{"compound": "γ-InSe", "space_group": "R3m", "method": "rev-vdW-DF2", "volume of the conventional unit cell (hexagonal axes, Z = 6) [Å³]": 358.7, "volume per atom [Å³]": 29.89}
{"compound": "Sr₂HfZrO₆", "space_group": "I4/m", "method": "mBEEF", "volume of the conventional unit cell [Å³]": 276.2, "number of formula units Z": 2}
{"compound": "Ba₅La", "space_group": "P4/mmm", "method": "DFT-HSE06", "remark": "doubtful: it relaxed to a cell whose proportions differ from the given one's by over 8%", "volume of the conventional unit cell [Å³]": 371.4, "number of atoms in the cell": 6}
{"compound": "K₃Cu₂PdBr₉", "space_group": "P3̄m1", "method": "r2SCAN+rVV10", "volume of the conventional unit cell [Å³]": 398.1, "number of formula units Z": 1}
{"compound": "LaOs₂Si₂", "space_group": "I4/mmm", "method": "DFT-r2SCAN", "volume of the conventional unit cell (10 atoms) [Å³]": 179.6}
{"compound": "Hf2BeGeTe", "space_group": "P-6m2", "method": "r2SCAN+rVV10", "volume of the conventional unit cell (5 atoms) [Å³]": 90.45}
{"compound": "La₅YAs₆", "space_group": "C2/m", "method": "DFT-PBEsol", "volume of the conventional unit cell (24 atoms) [Å³]": 665.3}
{"compound": "TiGe₂SiO₈", "space_group": "Cmmm", "method": "MACE-MPA-0 (machine-learned potential)", "volume of the conventional unit cell (Z = 2) [Å³]": 227.0}
{"compound": "HfWSi", "space_group": "P6̄2m", "method": "optPBE-vdW", "volume of the conventional unit cell (Z = 3) [Å³]": 150.5}
{"compound": "Si₂Se₃", "space_group": "P6₁22", "method": "r2SCAN+rVV10", "volume of the conventional unit cell (Z = 6) [Å³]": 820.2}
{"compound": "Mg₃TaPt₁₂", "space_group": "P4/mmm", "method": "DFT-r2SCAN", "volume of the conventional unit cell (16 atoms) [Å³]": 243.8}
{"compound": "Fe3Co3Ir2", "space_group": "Amm2", "method": "DFT-r2SCAN", "volume of the conventional unit cell [Å³]": 200.0, "number of formula units Z": 2}